* ZnInIO6 (P321, trigonal), (10-10) face: DD-RSH-CAM, with the vacuum from r2SCAN+rVV10 surface ionisation energy by DD-RSH-CAM 10.57 eV, surface electron affinity by DD-RSH-CAM 5.73 eV